Computed values

GGA-PBEsol predicts that ScZr$_{3}$ [Pmm2] has a conventional cell volume (Z = 1) of 90.23 Å³.
SevenNet-l3i5+D3(BJ) (machine-learned potential) predicts that GeSiO$_{4}$ [Cmmm] has a conventional cell volume of 103.6 Å³ and a number of formula units Z of 2.
r2SCAN+rVV10 gives La2VTe4 [C2/m] a conventional cell volume (Z = 12) of 2544 Å³ and a volume per atom of 30.28 Å³.
SevenNet-l3i5 (machine-learned potential) predicts that L12-ordered Fe$_{3}$Pt has a conventional cell volume of 52.29 Å³ and a number of atoms in the cell of 4.
r²SCAN predicts that Ir$_{5}$Pt [P4/mmm] has a conventional cell volume of 86.83 Å³ and a number of formula units Z of 1.
r²SCAN predicts that Bi$_{7}$Sb [R3m] has a conventional cell volume (hexagonal axes, Z = 3) of 871.0 Å³ and a volume per atom of 36.29 Å³.
MACE-MPA-0 (machine-learned potential) gives Zr$_{2}$TiNi [P4mm] a conventional cell volume (Z = 1) of 72.81 Å³.
GGA-PBEsol predicts that tricopper silicide (Cu$_{3}$Si) [I4/mmm] has a conventional cell volume of 92.00 Å³ and a number of formula units Z of 2.
BEEF-vdW gives BaPtZn [Cmcm] a conventional cell volume of 326.6 Å³ and a number of formula units Z of 4.
r²SCAN gives Hg5Zn3S8 [I-4m2] a conventional cell volume of 748.8 Å³, a number of atoms in the cell of 32 and a volume per atom of 23.40 Å³.
GGA-PBE gives rhenium(VI) oxide (ReO$_{3}$) [P6/mmm] a conventional cell volume of 177.1 Å³ and a number of formula units Z of 3.
AM05 gives LaPdAs [F-43m] a conventional cell volume of 279.8 Å³ and a number of formula units Z of 4.